First-principles data

chalcopyrite CuBSe2 [I-42d], electrons / HSE06 with spin–orbit coupling / 900 K Seebeck coefficient when doped to 1e+18 carriers per cubic centimeter -587 μV K⁻¹ / 900 K Seebeck coefficient when doped to 1e+19 carriers per cubic centimeter -393 μV K⁻¹ / 900 K Seebeck coefficient when doped to 1e+20 carriers per cubic centimeter -225 μV K⁻¹ / 900 K Seebeck coefficient when doped to 1e+21 carriers per cubic centimeter -105 μV K⁻¹